Calculated properties

orthorhombic lanthanum scandium oxide in Pnma, no. 62 by a model fitted to full electron-phonon transport (PBEsol, on bands fitted to HSE06's) => peak directionally averaged thermoelectric power factor for electrons, predicted by a model fit to full matrix elements 3.3 μW/(cm K²)
delafossite CuGaO2 in R-3m, carriers: electrons by a model fitted to full electron-phonon transport (PBEsol, on bands fitted to HSE06's) => peak directionally averaged thermoelectric power factor for electrons, predicted by a model fit to full matrix elements 8.3 μW/(cm K²)